First-principles data

We ran r2SCAN+rVV10 on La4SnAs2S [No. 10] and found that its barycentre of the filled part of the S 3p band referenced to the Fermi energy is -3.73 eV.

We ran r2SCAN meta-GGA on CeMgNi2As2 [P-3m1] and found that its barycentre of the filled part of the As 4s band referenced to the Fermi energy is -11.73 eV, its number of electrons in occupied 4p states per As atom is 4.0 and its barycentre of the filled part of the As 4p band referenced to the Fermi energy is -3.96 eV.

We ran r2SCAN+rVV10 on La4Bi2TeSe [P2/m] and found that its barycentre of the filled part of the Bi 6p band referenced to the Fermi energy is -2.29 eV, its number of electrons in occupied 5s states per Te atom is 1.6, its barycentre of the filled part of the Te 5s band referenced to the Fermi energy is -12.19 eV, its number of electrons in occupied 5p states per Te atom is 4.4, its barycentre of the filled part of the Te 5p band referenced to the Fermi energy is -4.00 eV and its number of electrons in occupied 4p states per Se atom is 4.6.

We ran r2SCAN+rVV10 on AmSe2I2 [P-1] and found that its barycentre of the filled part of the I 5p band referenced to the Fermi energy is -1.95 eV.

When TbCuAs2 [No. 129] is calculated with r2SCAN meta-GGA, the barycentre of the filled part of the As 4p band referenced to the Fermi energy is -3.26 eV.

We ran r2SCAN meta-GGA on Pu2Ru2CP2 [No. 12] and found that its barycentre of the filled part of the C 2p band referenced to the Fermi energy is -4.42 eV, its number of electrons in occupied 3p states per P atom is 3.3 and its barycentre of the filled part of the P 3p band referenced to the Fermi energy is -4.34 eV.

We ran r2SCAN meta-GGA on LaCuAsP [No. 44] and found that its barycentre of the filled part of the As 4s band referenced to the Fermi energy is -11.27 eV, its number of electrons in occupied 4p states per As atom is 3.7, its barycentre of the filled part of the As 4p band referenced to the Fermi energy is -3.41 eV, its number of electrons in occupied 3p states per P atom is 3.7 and its barycentre of the filled part of the P 3p band referenced to the Fermi energy is -3.57 eV.

We ran r2SCAN+rVV10 on BaIn2Sb [No. 99] and found that its barycentre of the filled part of the Sb 5s band referenced to the Fermi energy is -9.21 eV, its number of electrons in occupied 5p states per Sb atom is 4.0 and its barycentre of the filled part of the Sb 5p band referenced to the Fermi energy is -2.50 eV.

When LaAuSbS [No. 166] is calculated with r2SCAN+rVV10, the barycentre of the filled part of the Sb 5s band referenced to the Fermi energy is -9.67 eV, the number of electrons in occupied 5p states per Sb atom is 3.5, the barycentre of the filled part of the Sb 5p band referenced to the Fermi energy is -3.36 eV, the number of electrons in occupied 3p states per S atom is 4.5 and the barycentre of the filled part of the S 3p band referenced to the Fermi energy is -3.40 eV.

When La3ScTe4 [No. 65] is calculated with r2SCAN+rVV10, the barycentre of the filled part of the Te 5s band referenced to the Fermi energy is -12.37 eV, the number of electrons in occupied 5p states per Te atom is 4.4 and the barycentre of the filled part of the Te 5p band referenced to the Fermi energy is -4.11 eV.

We ran r2SCAN+rVV10 on La6BiP2Te3 [C2/m] and found that its barycentre of the filled part of the Te 5p band referenced to the Fermi energy is -3.55 eV.

We ran r2SCAN+rVV10 on LaPtBi2 [P4/nmm] and found that its barycentre of the filled part of the Bi 6s band referenced to the Fermi energy is -11.07 eV, its number of electrons in occupied 6p states per Bi atom is 3.2 and its barycentre of the filled part of the Bi 6p band referenced to the Fermi energy is -2.79 eV.

When Mg5Ga2As6 [Pbam] is calculated with r2SCAN meta-GGA, the barycentre of the filled part of the As 4p band referenced to the Fermi energy is -3.20 eV.

We ran r2SCAN meta-GGA on EuIrP [P213] and found that its barycentre of the filled part of the P 3p band referenced to the Fermi energy is -4.49 eV.

When EuCuSb [No. 194] is calculated with r2SCAN meta-GGA, the barycentre of the filled part of the Sb 5s band referenced to the Fermi energy is -9.99 eV, the number of electrons in occupied 5p states per Sb atom is 3.9 and the barycentre of the filled part of the Sb 5p band referenced to the Fermi energy is -3.03 eV.